BiSbSeTe₂ [R3m, no. 160] / PET-OMAD-S+D3(BJ) (machine-learned potential) / unit cell volume (hexagonal axes, Z = 3): 433.5 Å³